First-principles data

Li2MnCl4 (#74) by r2SCAN+U → electron effective mass 2.50 m_0
C4H3F2N (#61), at 1 GPa by rVV10 → electron effective mass 0.65 m_0
BiTiBO5 (#15) by DFT (r2SCAN) → electron effective mass 2.20 m_0
ScSb2InO6 (#146) by DFT (r2SCAN) (remark: doubtful) → electron effective mass 0.65 m_0
Cs2PbCdO4 (#82) by DFT (r2SCAN) → electron effective mass 0.43 m_0
Rb3AgPu2O9 (#164) by DFT (r2SCAN) → electron effective mass 4.40 m_0
Ba3Mo2O8 (#5) by r2SCAN+U → electron effective mass 6.70 m_0
C6H12N2O4Sn (#15) by rVV10 (remark: doubtful) → electron effective mass 6.47 m_0
Zr3Pt2NiGe3 (#156), +0.5% biaxial strain in the (11-20) plane by r2SCAN+SOC (remark: doubtful) → electron effective mass 1.19 m_0
RbAgF6 (R-3m) by DFT (LDA) (remark: doubtful) → electron effective mass 3.31 m_0
Gd3GaO6 (R3) by DFT (PBEsol) (remark: doubtful) → electron effective mass 7.88 m_0
Bi6SiTe10 (#166) by r2SCAN+rVV10 → electron effective mass 0.43 m_0
Pb2ZnO2Cl2 (C2/m) by rev-vdW-DF2 → electron effective mass 0.47 m_0
Pb6O4(BO3)(NO3) (#59) by r2SCAN+rVV10 → electron effective mass 1.70 m_0
wurtz-stannite Cu2CdSiS4 by DFT (r2SCAN) → electron effective mass 0.24 m_0
manganese selenate (#62) by r2SCAN+U → electron effective mass 0.52 m_0
potassium magnesium phosphate (#14) by DFT (r2SCAN) → electron effective mass 0.53 m_0
AcSbOS2 (#129) by r2SCAN+rVV10 → electron effective mass 0.18 m_0
Rb3NpSb3Se8 (R-3m) by r2SCAN+rVV10 → electron effective mass 7.70 m_0
BaCaGe4O10 (P1) by r2SCAN+D3(BJ) → electron effective mass 0.34 m_0
TlCd2InCl8 (#12) by r2SCAN+rVV10 → electron effective mass 0.70 m_0
CsAg2CrCl8 (#2) by r2SCAN+U+rVV10 → electron effective mass 15.00 m_0
NaAl2O2(PO4) (#15) by DFT (r2SCAN) → electron effective mass 0.48 m_0
SrTiP2O8 (#164) by LDA+U → electron effective mass 1.04 m_0